Calculated properties

CoAsP (P2₁) by r2SCAN meta-GGA → calculated bandgap energy 0.38 eV